First-principles data

crystal	symmetry	method	average volume per atom [A^3/atom]
NbSi3C4	No. 160	OFR2	11.4
SrAu2GeSe4	No. 23	r2SCAN+rVV10	26.4
Ti4C2PSe	No. 187	DFT-r2SCAN	13.0
C7H5FO2	No. 4	PET-MAD-S 1.6+D3(BJ) (machine-learned potential)	9.6
MgBeTe2	No. 122	r2SCAN+rVV10	27.4
NaYbP2S6	No. 2	DFT-r2SCAN	22.6
Co4Ni15Zn	P4/mmm	DFT-r2SCAN	10.7
YPt2Ge2	C2/m	DFT-r2SCAN	18.6